Simulation summary

| crystal | space group | method | result |
|---|---|---|---|
| LaPdGe2Si | I4mm | MACE-MPA-0 (machine-learned potential) | volume of the unit cell 199.6 Å³; number of formula units Z 2 |
| β-aluminium telluride | - | r²SCAN+D4 | cell volume 1346 Å³; number of formula units Z 8; volume per atom 33.64 Å³ |